First-principles data

| Formula | Symmetry | Method | Result |
|---|---|---|---|
| CaCu3Sn4O12 | Im-3 | r2SCAN | C11 353 GPa; C12 125 GPa; C44 85.0 GPa |
| MnFe2Ti3(PO4)6 | P1 | r²SCAN+U | C11 180 GPa; C12 107 GPa; C13 96.3 GPa; C22 184 GPa; C23 93.6 GPa; C33 208 GPa |